Computed values

Calculations on Ce(AsO₄)F (No. 62) with r²SCAN yield a strongest IR peak position of 734 cm-1, an integrated intensity of the strongest infrared absorption band of 1536 km/mol, a total integrated IR intensity of 7428 km/mol and a wavenumber of the highest-lying longitudinal polar phonon of 936 cm-1. Calculations on MgSb₂Te₄ (No. 166) with r2SCAN+rVV10 and r2SCAN yield a strongest IR peak position of 59 cm-1, an integrated intensity of the strongest infrared absorption band of 1631 km/mol, a total integrated IR intensity of 4961 km/mol and a wavenumber of the highest-lying longitudinal polar phonon of 242 cm-1. Calculations on In₂S₃ (No. 70) with r²SCAN yield a strongest IR peak position of 134 cm-1, an integrated intensity of the strongest infrared absorption band of 424 km/mol, a total integrated IR intensity of 2557 km/mol and a wavenumber of the highest-lying longitudinal polar phonon of 309 cm-1. With r2SCAN+rVV10 and r2SCAN, we obtain for SnGe₃S₄ (No. 6) a strongest IR peak position of 201 cm-1, an integrated intensity of the strongest infrared absorption band of 1407 km/mol, a total integrated IR intensity of 4665 km/mol and a wavenumber of the highest-lying longitudinal polar phonon of 334 cm-1. Calculations on Si₂(CN₂)N₂ (No. 41) with r²SCAN yield a strongest IR peak position of 2333 cm-1, an integrated intensity of the strongest infrared absorption band of 5114 km/mol, a total integrated IR intensity of 12586 km/mol and a wavenumber of the highest-lying longitudinal polar phonon of 2478 cm-1. Calculations on SnTe₃O₈ (No. 206) with r²SCAN yield a strongest IR peak position of 351 cm-1, an integrated intensity of the strongest infrared absorption band of 3563 km/mol, a total integrated IR intensity of 10511 km/mol and a wavenumber of the highest-lying longitudinal polar phonon of 813 cm-1. With r2SCAN+rVV10 and r2SCAN, we obtain for YInS₂ (No. 160) a strongest IR peak position of 192 cm-1, an integrated intensity of the strongest infrared absorption band of 1183 km/mol, a total integrated IR intensity of 2523 km/mol and a wavenumber of the highest-lying longitudinal polar phonon of 312 cm-1. Calculations on Mn₃VSe₄ (No. 215) with r2SCAN+U+rVV10 and HSE06 yield a strongest IR peak position of 218 cm-1, an integrated intensity of the strongest infrared absorption band of 427 km/mol, a total integrated IR intensity of 1158 km/mol and a wavenumber of the highest-lying longitudinal polar phonon of 285 cm-1. With r²SCAN, we obtain for Ba₂MgSi₂O₇ (No. 15) a strongest IR peak position of 917 cm-1, an integrated intensity of the strongest infrared absorption band of 1267 km/mol, a total integrated IR intensity of 7138 km/mol and a wavenumber of the highest-lying longitudinal polar phonon of 1054 cm-1. With r2SCAN+rVV10 and r2SCAN, we obtain for Ba₂BiAlSe₅ (No. 36) a strongest IR peak position of 253 cm-1, an integrated intensity of the strongest infrared absorption band of 420 km/mol, a total integrated IR intensity of 2489 km/mol and a wavenumber of the highest-lying longitudinal polar phonon of 397 cm-1. With r2SCAN+U and HSE06, we obtain for Mg₄Mo₂O₉ (No. 15) a strongest IR peak position of 591 cm-1, an integrated intensity of the strongest infrared absorption band of 1736 km/mol, a total integrated IR intensity of 13484 km/mol and a wavenumber of the highest-lying longitudinal polar phonon of 843 cm-1. With r2SCAN+rVV10 and r2SCAN, we obtain for BaLaAgTeSe2 (Cmcm) a strongest IR peak position of 120 cm-1, an integrated intensity of the strongest infrared absorption band of 453 km/mol, a total integrated IR intensity of 1120 km/mol and a wavenumber of the highest-lying longitudinal polar phonon of 184 cm-1. Calculations on SnNb2O6 (R3m) with r²SCAN yield a strongest IR peak position of 648 cm-1, an integrated intensity of the strongest infrared absorption band of 2868 km/mol, a total integrated IR intensity of 17651 km/mol and a wavenumber of the highest-lying longitudinal polar phonon of 936 cm-1. With r²SCAN, we obtain for ZrTiSnO₆ (No. 102) a strongest IR peak position of 195 cm-1, an integrated intensity of the strongest infrared absorption band of 3068 km/mol, a total integrated IR intensity of 13790 km/mol and a wavenumber of the highest-lying longitudinal polar phonon of 761 cm-1. Calculations on Ag₂FeInO₄ (No. 164) with r2SCAN+U and HSE06 yield a strongest IR peak position of 276 cm-1, an integrated intensity of the strongest infrared absorption band of 2009 km/mol, a total integrated IR intensity of 4983 km/mol and a wavenumber of the highest-lying longitudinal polar phonon of 666 cm-1. With r2SCAN+U and HSE06, we obtain for MgCoF₅ (No. 15) a strongest IR peak position of 591 cm-1, an integrated intensity of the strongest infrared absorption band of 617 km/mol, a total integrated IR intensity of 2399 km/mol and a wavenumber of the highest-lying longitudinal polar phonon of 736 cm-1.